[r2SCAN] Li4Pt3Si (lithium platinum silicide) (R32, #155), (10-11) facet: workfunction = 3.15 eV
[r2SCAN+rVV10] C12H14N2O6S (C2/c): hole effective mass along [010] = 2.6 m₀, hole effective mass along the c axis = 39 m₀
[r2SCAN] intermetallic LaNi2Al (R-3m, #166): Drude plasma energy ħΩ_p = 4.72 eV, square root of the mean-square Fermi velocity = 4.86 ×10⁵ m/s, product of resistivity and mean free path = 11.7 ×10⁻¹⁶ Ω m², lowest plasma frequency ωp = 3.62 eV, maximum plasma frequency = 5.19 eV, product of bulk resistivity and mean free path (ρ0λ) along the optimal axis = 10.1 ×10⁻¹⁶ Ω m²
[r2SCAN+rVV10] MnTi5S10 (manganese titanium sulfide) (P-3m1, #164): magnetic moment at the Mn site = 3.98 μ_B
[r2SCAN+rVV10 with HSE06 band edges] SrCa8As6 (R-3), As vacancy (remark: further charges may be stable): PL FWHM (300 K, electron capture, initial charge +2) = 0.30 eV
[r2SCAN] Sr2Pd6AlAs (strontium palladium aluminum arsenide) (R-3m, #166): single-crystal elastic constant C11 = 139 GPa, single-crystal elastic constant C12 = 68.0 GPa, single-crystal elastic constant C13 = 75.2 GPa, single-crystal elastic constant C33 = 100 GPa, single-crystal elastic constant C44 = 14.1 GPa, single-crystal elastic constant C14 = -8.6 GPa
[PBEsol] intermetallic Nb4Ir3Pt (P2/m, #10): E_f = -0.59 eV per atom
[r2SCAN+rVV10] Li2BeBr4 (lithium beryllium bromide) (I-42m, #121): avg. Bader vol. (Li) = 3.9 Å^3, avg. Bader vol. (Be) = 2.1 Å^3, avg. Bader vol. (Br) = 41.8 Å^3
[r2SCAN shifted to the HSE06 gap] CsSb2F7 (C2/c, #15): n(589 nm) at 41° from c = 1.59, index of refraction for b-polarized light (589 nm) = 1.63, n (λ = 589 nm, E at 48° to a) = 1.68
[MS1] MgSc2O4 (Cmce): atomic volume = 11.6 Å³/atom
[r2SCAN] orthorhombic barium orthosilicate, calculated at 300 K: 100 × F_cubic/F_harmonic at classical thermal displacements = 16, four-phonon share of heat-carrying phonon scattering in per cent = 20, percentage of lattice thermal conductivity from wave-like tunnelling = 28
[r2SCAN+rVV10] MnCrSe4 (manganese chromium selenide) (P2/m, #10): volume scaling exponent of the magnetic moment = 0.47, incompressibility K = 40.6 GPa
[r2SCAN] orthorhombic strontium zirconate (Pnma, #62), calculated at 600 K: 50% thermal conductivity accumulation frequency = 72 cm^-1, 90% thermal conductivity accumulation frequency = 330 cm^-1
[r2SCAN+rVV10] Ag2SiSe3 (Cmc2_1, #36): E_f = -0.29 eV per atom
[r2SCAN] YMo6Se8 (R-3): real part of the dielectric constant at a wavelength of 633 nm = 20, absorptive part ε2 of the complex permittivity for 633 nm light = 11
[r2SCAN] CsAcF4 (P4/mmm): zz component of the F electric-field-gradient tensor in its principal axis system = 1.81 ×10²¹ V/m², F quadrupolar asymmetry parameter ηQ = 0.88
[r2SCAN] HoPtGe (holmium platinum germanide) (Pnma, #62): single-crystal elastic constant C11 = 197 GPa, single-crystal elastic constant C12 = 70.5 GPa, single-crystal elastic constant C13 = 82.6 GPa, single-crystal elastic constant C22 = 240 GPa, single-crystal elastic constant C23 = 139 GPa, single-crystal elastic constant C33 = 227 GPa
[r2SCAN+rVV10] BiSc2F3 (bismuth scandium fluoride) (P2/m, #10): atomic volume = 20.4 Å³/atom
[r2SCAN] CaCo3Si2 (P6/mmm): orbital-resolved DOS at EF for Ca 3d (eV⁻¹ per Ca atom) = 0.15, orbital-resolved DOS at EF for Co 3d (eV⁻¹ per Co atom) = 0.66, orbital-resolved DOS at EF for Si 3p (eV⁻¹ per Si atom) = 0.18
[r2SCAN with HSE06 band edges] M-fergusonite lutetium niobate, zirconium atom occupying a lutetium lattice site (Zr_Lu), defect formation energy minimized over growth conditions (remark: further charges may be stable): charge-state +1 formation energy (EF at the VB maximum) = -3.82 eV, charge-state 0 formation energy (EF at the VB maximum) = 0.42 eV
[HSE06+D3] trifluorosulfonium tetrafluoroborate ((SF3)(BF4)) (P3_1, #144): net magnetization = 0.00 μB/atom
[rVV10] zirconium molybdate (ZrMo2O8) (C2/m, #12): lowest Γ-point phonon frequency excluding acoustic modes (imaginary reported as negative) = 66.32 cm^-1
[r2SCAN] intermetallic HfZn16 (Cmcm, #63): atomic volume = 14.8 Å³/atom
[PET-OMat-S (machine-learned potential)] Ti2PtSi2 (titanium platinum silicide) (Immm, #71): E_f = -0.84 eV per atom